{"formula": "Ba2SmMnS5", "sg": "Cmc2_1, no. 36", "xc": "DFT (PBE)", "volume of the unit cell [Å³]": 977.4, "number of formula units Z": 4}